Calculated properties

- BaAl2Si2O8 (barium aluminosilicate) in P-3m1: r²SCAN volume of the unit cell (13 atoms) 192.9 Å³, volume per atom 14.84 Å³
- Ca8Sb5Br in I-4: r2SCAN+rVV10 volume of the unit cell 836.6 Å³, number of atoms in the cell 28
- AgAu2Mn in I-4m2: LDA volume of the unit cell (8 atoms) 126.6 Å³
- Sc3GeSe2 in Immm: TM volume of the unit cell 243.3 Å³, number of atoms in the cell 12
- In2Au2CaBa in C2/m: GGA-PBEsol volume of the unit cell 317.8 Å³, number of formula units Z 2
- zincblende tungsten mononitride: GGA-PBEsol volume of the unit cell 98.47 Å³, number of atoms in the cell 8
- Cd7S6Se in R3m: SevenNet-l3i5 (machine-learned potential) volume of the unit cell (hexagonal axes, 42 atoms) 1122 Å³, volume per atom 26.71 Å³
- InLiI2 in I4/mcm: HSE volume of the unit cell (16 atoms) 535.2 Å³, volume per atom 33.45 Å³
- SiC (silicon carbide) in Imm2: GGA-PBEsol volume of the unit cell (Z = 4) 89.96 Å³
- Ir (iridium): revTPSS volume of the unit cell (4 atoms) 56.00 Å³, volume per atom 14.00 Å³
- V3CrO7 in P-1: r2SCAN+U volume of the unit cell (Z = 2) 220.9 Å³
- Hf2PtNiGe2 in P-4m2: PET-MAD-S 1.6 (machine-learned potential) volume of the unit cell (6 atoms) 107.0 Å³
- Zn4GeS6 in Cc: MACE-MPA-0 (machine-learned potential) volume of the unit cell 922.5 Å³, number of atoms in the cell 44
- CaPdAs in P-6m2: sX-LDA volume of the unit cell 61.00 Å³, number of formula units Z 1
- alpha-zirconium molybdate: r2SCAN+rVV10 volume of the unit cell (Z = 6) 1010 Å³
- SrBaH3I in C2/m: GGA-PBEsol volume of the unit cell (24 atoms) 495.9 Å³